Within DFT (r2SCAN), a neutral zinc vacancy ($\mathrm{V_{Zn}}$) in zinc-blende ZnSe (Zn-rich) is found to have an energy of formation of 3.74 eV.
calcite-type GaBO3 in R-3c (on the r2SCAN structure) was studied in G₀W₀@r2SCAN, plus r2SCAN's shift by spin-orbit coupling, where its calculated bandgap energy equals 7.27 eV.
chalcopyrite CuBSe$_2$ (-1.5% uniaxial strain along [001]) was studied in CAM-B3LYP, where its calculated bandgap energy equals 5.20 eV.
ZrRh$_4$Sn$_3$ in I4/mmm, no. 139 was studied in DFT (r2SCAN), where its magnetization M equals 0.11 μB per atom.
K$_5$In$_3$F$_{14}$ in P4/mnc, no. 128 was studied in DFT (r2SCAN), where its electron band mass equals 0.65 m0.
Li$_4$NbV$_2$Mo$_5$N$_{12}$ in P321, no. 150 (double counting: following, bands: r2scan, kelvin: 600) was studied in r2SCAN+DMFT at 600 K, paramagnetic, where its E$_g$ (DMFT, paramagnetic) equals 0.0 eV, its maximum persistent local moment μ$_{loc}$ (one Cartesian component, paramagnetic DMFT) equals 0.60 Bohr magnetons and its maximum instantaneous local moment along a single axis (DMFT) equals 1.65 Bohr magnetons.
Within r2SCAN + spin-orbit coupling, holes in La2Ti2O7 in C2/m is found to have a Seebeck coefficient at 600 K and a carrier concentration of 1e+18 cm⁻³ of 794 μV/K, a Seebeck coefficient at 600 K and a carrier concentration of 1e+19 cm⁻³ of 596 μV/K, a Seebeck coefficient at 600 K and a carrier concentration of 1e+20 cm⁻³ of 398 μV/K and a Seebeck coefficient at 600 K and a carrier concentration of 1e+21 cm⁻³ of 206 μV/K.
Ti4ZrC2Se in P-6m2 was studied in DFT (PBEsol), where its cell volume per atom equals 14.1 Å³ per atom.
Ni$_5$Pt in P-62m, no. 189 was studied in r2SCAN + spin-orbit coupling, where its m$_{orb}$(Pt) for M ∥ c equals 0.122 Bohr magnetons and its orbital moment per Pt atom (M ∥ a) equals 0.119 Bohr magnetons.
Within DFT (r2SCAN), chalcopyrite ZnSiN$_2$ (at 4.5 GPa) is found to have a lattice parameter a of 4.415 Å, a unit-cell edge length c of 8.247 Å, a volumetric mass density of 5.020 g cm⁻³, an average nearest-neighbor distance of 1.809 Å, a minimum first-shell coordination distance d$_{min}$ of Si of 1.737 Å and a longest Si bond length in the first coordination shell of 1.737 Å.
Within SevenNet-l3i5 (machine-learned potential), Ba$_2$AuO$_4$ in I4/mmm, no. 139 is found to have a modulus of rigidity (Hill average) of 39.58 GPa, an E$_{Hill}$ of 104.0 GPa, a C11 of 159.5 GPa, a C12 of 56.43 GPa, a C13 of 60.16 GPa and a C33 of 164.3 GPa.
Within r2SCAN+rVV10, AgGa$_3$As$_2$Te$_2$ in P-4m2, no. 115 is found to have a shear modulus G of 26 GPa and a Young's modulus E of 68 GPa.
Within DFT (PBEsol), BaCaAuSb in F-43m, no. 216 is found to have a calculated lowest direct bandgap of 0.813 eV.
La$_3$Mg$_4$Ni$_4$ in Immm, no. 71 was studied in DFT (r2SCAN), where its L* (CIELAB colour) equals 82, its CIELAB a* equals 1, its colour coordinate b* equals 2 and its C* equals 2.
Within r2SCAN with HSE06 band edges, a potassium-on-calcium antisite ($\mathrm{K_{Ca}}$) in K$_2$Ca$_6$Si$_4$O$_{15}$ in P2/c, no. 13 (site 2e at 0 0.7 0.25, in the growth that favours it most) (remark: further charges may be stable) is found to have a formation energy at the VBM for charge state 0 of 1.14 eV and a formation energy at the VBM for charge state -1 of 2.54 eV.
GaPuO$_4$(OH)$_2$ in P-1, no. 2 was studied in DFT (r2SCAN), where its E_above_hull equals 112 meV per atom, its cohesive energy (E$_{coh}$) equals 4.59 eV/atom, its volumetric mass density equals 6.52 g cm⁻³ and its SOC-corrected formation energy equals -1.867 eV/atom.